When Mg2Zn4SeS4Te (P3) is calculated with DFT-HSE06, the unit cell volume (Z = 1) is 273.6 Å³.

We ran DFT-PBEsol on hexagonal nickel nitride and found that its volume of the conventional unit cell is 75.88 Å³, its number of formula units Z is 2 and its volume per atom is 9.485 Å³.

We ran MACE-MPA-0 (machine-learned potential) on LaScIn2O6 (R32, #155) and found that its unit cell volume (hexagonal axes, 30 atoms) is 412.8 Å³.

We ran DFT-r2SCAN on Ba2AgZn4Ga3 (P-4m2, #115) and found that its unit cell volume (Z = 1) is 222.0 Å³ and its volume per atom is 22.20 Å³.

When Pb3Cd2S5 (C2/m) is calculated with DFT-HSE06, the unit cell volume (20 atoms) is 483.1 Å³ and the volume per atom is 24.16 Å³.

When W2ZrTiN4 (P3m1) is calculated with PET-OMAD-S (machine-learned potential), the conventional cell volume (8 atoms) is 81.75 Å³.

When MgInAlS4 (I-4, #82) is calculated with DFT-r2SCAN, the unit cell volume is 337.2 Å³ and the number of formula units Z is 2.

When Li4HF3 (Pm-3m, #221) is calculated with DFT-PBEsol, the unit cell volume (8 atoms) is 64.20 Å³ and the volume per atom is 8.025 Å³.

We ran DFT-PBE on CdHgBe2S4 (P3m1, #156) and found that its unit-cell volume (8 atoms) is 160.2 Å³.

We ran SCAN+rVV10 on diniobium carbide (P-3m1, #164) and found that its volume of the conventional unit cell (Z = 1) is 41.93 Å³.

We ran DFT-HSE06 on MgLi4P2 (P4_2/mnm, #136) and found that its unit cell volume is 208.7 Å³ and its number of atoms in the cell is 14.

When YScNi (Fmmm) is calculated with DFT-PBE, the volume of the conventional unit cell (24 atoms) is 517.0 Å³ and the volume per atom is 21.54 Å³.

When Hf2TiC3 (I4/mmm, #139) is calculated with DFT-PBE, the unit-cell volume (12 atoms) is 142.2 Å³.

We ran DFT (LDA) on ruthenium aluminide (P2_13, #198) and found that its unit cell volume (8 atoms) is 107.8 Å³.

When YVO3 (P6_3/mmc, #194) is calculated with DFT-PBEsol, the unit-cell volume is 122.3 Å³, the number of formula units Z is 2 and the volume per atom is 12.23 Å³.

When HfZr3C2N2 (C2/m, #12) is calculated with PET-OMat-S (machine-learned potential), the volume of the unit cell (16 atoms) is 199.9 Å³ and the volume per atom is 12.49 Å³.

When GaAlP2 (P-4m2, #115) is calculated with DFT-PBEsol, the volume of the unit cell (4 atoms) is 81.18 Å³.

We ran DFT-r2SCAN on NbFe4Pd (F-43m) and found that its unit cell volume is 317.3 Å³ and its number of atoms in the cell is 24.

When ZnAc2O4 (I4/mmm, #139) is calculated with DFT-PBEsol, the cell volume (14 atoms) is 204.4 Å³.

We ran BEEF-vdW on thallium (P6_3/mmc, #194) and found that its cell volume is 66.68 Å³ and its number of atoms in the cell is 2.

When SnZnGe2N4 (Cm, #8) is calculated with PET-MAD-S 1.6 (machine-learned potential), the unit cell volume (Z = 2) is 214.7 Å³.

When BaRuIn2Ga (P4/mmm, #123) is calculated with DFT-r2SCAN, the volume of the conventional unit cell (5 atoms) is 130.4 Å³.

We ran DFT-PBE on TiNb2TaO8 (Pm) and found that its volume of the conventional unit cell is 140.5 Å³, its number of atoms in the cell is 12 and its volume per atom is 11.71 Å³.

When In4GeO8 (C2/m, #12) is calculated with DFT-r2SCAN, the cell volume is 346.1 Å³ and the number of atoms in the cell is 26.